Computed values

When conduction electrons in LiAgV₂O₄F₄ (No. 13) is calculated with HSE06 + spin-orbit coupling (remark: The electrons are so heavy that they may hop rather than move in bands, which the calculation assumes), the (PF/τ)_max (300 K) is 9.4 ×10¹⁰ W/(m K² s), the (PF/τ)_max (600 K) is 8.9 ×10¹⁰ W/(m K² s) and the (PF/τ)_max (900 K) is 7.7 ×10¹⁰ W/(m K² s).
We ran r2SCAN+rVV10 on Sr₈As₅Br (No. 82) and found that its average atomic basin volume of strontium from Bader analysis is 20.7 Å^3, its average atomic basin volume of arsenic from Bader analysis is 43.7 Å^3 and its average atomic basin volume of bromine from Bader analysis is 38.1 Å^3.
We ran MACE-MPA-0 (machine-learned potential) on ZrAg₂Au (No. 139) and found that its ΔEf is -0.2 eV per atom.
When Pm-3n W(110) on P-4m2 AlInAs2(100) [zincblende (110)] is calculated with r2SCAN+rVV10 with HSE06 band edges (remark: this method failed a lab check: a barrier's change between two metals on one substrate), the n-SBH is 0.52 eV and the p-SBH is 0.88 eV.
We ran HSE06 hybrid DFT on GeV₂I₆ (No. 12) and found that its magnitude of the largest V magnetic moment within atomic spheres is 2.71 Bohr magnetons.
We ran r2SCAN+D3(BJ) on ordered ZnGe₀.₅Si₀.₅As₂ (No. 82) and found that its ΔEf is -0.2 eV per atom.
When Asᵢ in wurtzite InAs is calculated with r2SCAN+rVV10 with HSE06 band edges, the trap level Et − Ev (+/0) is 0.36 eV and the trap depth Ec − Et (+/0) is 0.10 eV.
When CaTlO₃ (No. 221) is calculated with SCAN, the ΔEf is -1.2 eV per atom.
We ran r2SCAN meta-GGA on a (112̄)-oriented surface of SrInF₅ (No. 15) (outermost layer F, subsurface F and F) and found that its height of occupied surface states above the valence-band maximum (VBM) is 0.60 eV and its directionally averaged tensile surface stress is 0.6 N/m.
When garnet-type Ca₃Sc₂Ge₃O₁₂ (at 600 kelvin) is calculated with r2SCAN meta-GGA, the κL (isotopically pure) is 3.1 W/(m·K), the CV/V is 3.11 MJ/(m³ K), the heat-capacity-weighted relative anharmonic linewidth (% of phonon frequency) is 3.3 and the cubic anharmonicity of the forces at classical thermal amplitudes as a percentage of the harmonic term is 22.
We ran r2SCAN meta-GGA on Y2Ir4GaSi3 (P-4m2) and found that its electronic density of states N(EF) with SO coupling is 0.46 per eV per atom.
When orthorhombic TiSi(001) grown on tetragonal BaMoO₄(101) is calculated with r2SCAN+rVV10 (remark: this method failed a lab check: work of separation), the interfacial work of separation is 0.760 J/m2.